Simulation summary

MACE-MPA-0 (machine-learned potential) gives Ba2CaRuO6 in I4/m, tetragonal (remark: not the ground state) a volume of the unit cell of 300.7 Å³ and a number of formula units Z of 2.
SevenNet-0 (machine-learned potential) predicts that TiCr2MoN4 in Pmm2, orthorhombic has a volume of the unit cell of 74.57 Å³ and a number of formula units Z of 1.
PET-OMat-S (machine-learned potential) gives MgPt2Si in I4/mmm, tetragonal a volume of the unit cell of 119.3 Å³ and a number of atoms in the cell of 8.
AM05 gives Mo3Al in Fm-3m a volume of the unit cell (Z = 4) of 241.0 Å³.
DFT (PBE) predicts that Ga6BSi2 in P-62m, hexagonal has a volume of the unit cell of 148.5 Å³ and a number of atoms in the cell of 9.
SevenNet-0 (machine-learned potential) predicts that Ge7Si5 in Cm, monoclinic has a volume of the unit cell (Z = 2) of 530.2 Å³.
DFT (r2SCAN) predicts that LaBiMg6O9 in P2_1/m, monoclinic has a volume of the unit cell (Z = 2) of 400.9 Å³.
DFT (r2SCAN) predicts that Au2GeP2 in Cmcm, orthorhombic has a volume of the unit cell (20 atoms) of 397.5 Å³.
DFT (r2SCAN) gives Al5P3As2 in Imm2 a volume of the unit cell of 429.0 Å³ and a number of formula units Z of 2.
DFT (PBEsol) gives IrCuZnGa in I-4m2, tetragonal a volume of the unit cell of 105.1 Å³, a number of atoms in the cell of 8 and a volume per atom of 13.14 Å³.
DFT (r2SCAN) predicts that La8AuZn2 in C2/m, monoclinic has a volume of the unit cell (Z = 2) of 688.9 Å³.
DFT (r2SCAN) predicts that BaZnO in P4/nmm, tetragonal has a volume of the unit cell of 237.0 Å³ and a number of atoms in the cell of 12.
DFT (r2SCAN) gives YMg2Rh3 in P4/mmm a volume of the unit cell of 98.88 Å³ and a number of atoms in the cell of 6.
rev-vdW-DF2 predicts that LiPbO(OH) in P4/nmm, tetragonal has a volume of the unit cell of 121.5 Å³ and a number of formula units Z of 2.
DFT (LDA) gives Mg5Ag9 in Cm, monoclinic a volume of the unit cell of 463.7 Å³ and a number of atoms in the cell of 28.
DFT (r2SCAN) predicts that YCu3O6 in C2/c, monoclinic has a volume of the unit cell (80 atoms) of 904.0 Å³ and a volume per atom of 11.30 Å³.
DFT (r2SCAN) predicts that corundum-type Mg4Ta2O9 has a volume of the unit cell of 323.1 Å³, a number of atoms in the cell of 30 and a volume per atom of 10.77 Å³.
DFT (PBE) predicts that In3PAsSb in P1 has a volume of the unit cell (6 atoms) of 183.6 Å³.
DFT (PBE) gives HgIn2S4 in P-42m, tetragonal a volume of the unit cell of 189.1 Å³ and a number of atoms in the cell of 7.
DFT (r2SCAN) gives Al3BNP3 in Cm, monoclinic a volume of the unit cell of 250.1 Å³, a number of formula units Z of 2 and a volume per atom of 15.63 Å³.
DFT (PBEsol) gives Cu6Ge in R-3m, rhombohedral a volume of the unit cell (hexagonal axes, 21 atoms) of 251.9 Å³.
BEEF-vdW predicts that NbMo8 in I4/mmm, tetragonal has a volume of the unit cell (Z = 2) of 289.9 Å³.
r2SCAN+U gives Ni4GeO6 in C2/m, monoclinic a volume of the unit cell (22 atoms) of 213.6 Å³ and a volume per atom of 9.710 Å³.
PET-MAD-S 1.6 (machine-learned potential) predicts that Ni2GeSi in P21 (remark: doubtful: it relaxed to a cell whose proportions differ from the given one's by over 8%) has a volume of the unit cell (8 atoms) of 98.57 Å³ and a volume per atom of 12.32 Å³.
DFT (r2SCAN) predicts that Sc4Si3 in P2_1/c, monoclinic has a volume of the unit cell of 535.1 Å³, a number of atoms in the cell of 28 and a volume per atom of 19.11 Å³.
r2SCAN+D3(BJ) predicts that Ga2PbBr6 in R3, rhombohedral has a volume of the unit cell (hexagonal axes) of 904.0 Å³ and a number of atoms in the cell of 27.
DFT (PBEsol) gives K2ReO3 in Immm, orthorhombic a volume of the unit cell of 212.3 Å³ and a number of formula units Z of 2.
DFT (r2SCAN) predicts that Ti3Ni in Cmcm, orthorhombic has a volume of the unit cell of 244.0 Å³ and a number of formula units Z of 4.
DFT (r2SCAN) gives NiAs-type CrTe in P6_3/mmc, hexagonal a volume of the unit cell of 95.00 Å³ and a number of formula units Z of 2.
DFT (r2SCAN) predicts that Mg2HfGa5 in I4/mmm, tetragonal has a volume of the unit cell of 276.7 Å³ and a number of atoms in the cell of 16.
DFT (PBEsol) gives Hf2Ni4ZnGa in P-3m1 a volume of the unit cell (Z = 1) of 111.2 Å³.
DFT (PBEsol) gives Nb3Ru5Ir4 in Pmmm a volume of the unit cell (Z = 1) of 173.0 Å³ and a volume per atom of 14.42 Å³.